First-principles data

When La$_5$SnTe$_4$ (I4/m) is calculated with the Boltzmann equation for a metal (r²SCAN, scaled by Ziman's formula, with PBEsol's spin-orbit correction), the phonon-limited resistivity at 77 K by Ziman's formula in r2SCAN, with any correction for spin-orbit coupling is 6.08 μΩ cm.